compound & space group & functional & result \\
\hline
Pd2Pt2Sn & C2/m & r2SCAN & elastic stiffness constant C11 276 GPa; elastic stiffness constant C12 175 GPa; elastic stiffness constant C13 164 GPa; elastic stiffness constant C22 232 GPa; elastic stiffness constant C23 184 GPa; elastic stiffness constant C33 251 GPa \\
AgGaGeSe4 & I-4 & r²SCAN+rVV10 and r²SCAN & elastic stiffness constant C16 -0.5 GPa \\
Nb₂Se & #12 & r2SCAN & elastic stiffness constant C11 195 GPa; elastic stiffness constant C12 76.5 GPa; elastic stiffness constant C13 95.3 GPa; elastic stiffness constant C22 235 GPa; elastic stiffness constant C23 87.3 GPa; elastic stiffness constant C33 208 GPa \\
SrWN₃ & #12 & r2SCAN & elastic stiffness constant C46 27.3 GPa \\
SrZnSn & #194 & r2SCAN & elastic stiffness constant C11 109 GPa; elastic stiffness constant C12 27.1 GPa; elastic stiffness constant C13 17.9 GPa; elastic stiffness constant C33 62.0 GPa; elastic stiffness constant C44 23.4 GPa \\
Y₂MgHfO₆ & #14 & r2SCAN & elastic stiffness constant C46 6.3 GPa \\
Mg2CrTa2O8 & P-1 & r²SCAN+U & elastic stiffness constant C45 4.2 GPa; elastic stiffness constant C46 3.0 GPa; elastic stiffness constant C56 -1.2 GPa \\
NiIr₃ & #12 & r2SCAN & elastic stiffness constant C44 211 GPa; elastic stiffness constant C55 156 GPa; elastic stiffness constant C66 162 GPa; elastic stiffness constant C15 -4.4 GPa; elastic stiffness constant C25 15.2 GPa; elastic stiffness constant C35 -61.5 GPa \\